First-principles data

When Ag3Bi2 intermetallic [C2/m, #12] is calculated with HSE, the theoretical electronic band gap is 0.00 eV.

We ran r²SCAN on KYbP3O9 [P-6c2] (remark: may be too low, without LO-TO splitting) and found that its upper limit of the phonon spectrum is 1296 cm⁻¹.

We ran r²SCAN on Nb2RuAu [P4/mmm] and found that its Bader volume averaged over Nb sites is 14.1 Å³, its Bader volume averaged over Ru sites is 17.5 Å³ and its Bader volume averaged over Au sites is 20.8 Å³.

When barium bismuth aluminum selenide (Ba2BiAlSe5) [Cmc21, #36] is calculated with r2SCAN shifted to the HSE06 gap + spin-orbit coupling, the long-wavelength index of refraction is 2.71, the ε∞ is 7.33, the real part of the complex refractive index at 589 nm is 3.27, the long-wavelength Δn is 0.117, the 589 nm birefringence is 0.262 and the photon energy at which the direct absorption coefficient reaches 1 μm⁻¹ is 2.08 eV.

When Ti6CO2 [Pnnm, #58] is calculated with r²SCAN, the bare intraband plasma frequency ħω_p is 2.17 eV, the minimum unscreened plasma energy over polarizations is 1.75 eV, the position of the lowest plasmon resonance is 15.31 eV, the solar absorptivity of the opaque material is 47 %, the T_lum (film thickness 10 nm) is 25 % and the width of the hyperbolic region is 0.00 eV.

We ran HSE06 + spin-orbit coupling on zirconium titanium selenide (ZrTiSe4) [P2/m, #10] and found that its Seebeck coefficient along the maximum-conductivity direction at zero doping and T = 300 K is 181 μV/K, its Seebeck coefficient along the maximum-conductivity direction at zero doping and T = 600 K is 88 μV/K, its Seebeck coefficient along the maximum-conductivity direction at zero doping and T = 900 K is 52 μV/K, its Seebeck coefficient α without doping (second most conductive axis, T = 300 K) is 254 μV/K, its Seebeck coefficient α without doping (second most conductive axis, T = 600 K) is 96 μV/K and its Seebeck coefficient α without doping (second most conductive axis, T = 900 K) is 41 μV/K.

When Ga3PAs2 [Immm, #71] is calculated with HSE, the theoretical electronic band gap is 0.00 eV.

When bismuth ruthenium oxide (Bi7Ru3O18) [Cm, #8] is calculated with r²SCAN, the volume is 13.9 A^3/atom.

We ran r²SCAN on RhSi2O(PO4)3 [P321] and found that its Pugh ratio (K/G) is 1.11, its longitudinal sound velocity vL is 5.81 km s⁻¹, its transverse sound velocity is 3.72 km s⁻¹, its Debye velocity is 4.08 km s⁻¹, its Debye temperature is 515 K and its κph,min is 1.3 W/m-K.

When a TiSiO4(001) slab [P-421m, #113] (17.1 Å thick) is calculated with revTPSS (remark: doubtful: it includes the strain energy of another functional's geometry), the surface energy is 2.23 J m⁻².

When an AgBi3O10P2(001) slab [P1, #1] (Ag termination above O, from the bulk band edges) is calculated with HSE, the surface ionisation energy is 6.15 eV.

We ran r²SCAN on the (001) surface of CaNb2O6 [C2/m] (ending in half a plane of Ca over O) and found that its azimuthally averaged tensile surface stress is -0.9 N/m.